Calculated properties

CaICl (space group P213) by r²SCAN => atomic volume 31.9 Å³ per atom